{"compound": "InSn3Se4", "space_group": "P4/mmm, tetragonal", "method": "r²SCAN+rVV10", "mean Bader charge on indium atoms [e]": 0.86, "mean Bader charge on tin atoms [e]": 0.92, "mean Bader charge on selenium atoms [e]": -0.90}
{"compound": "YHf3Al8", "space_group": "R3m, rhombohedral", "method": "r²SCAN", "Fermi-level DOS projected onto Y 4d orbitals (per eV per Y atom)": 0.72, "Fermi-level DOS projected onto Hf 5d orbitals (per eV per Hf atom)": 0.91, "Fermi-level DOS projected onto Al 3p orbitals (per eV per Al atom)": 0.051}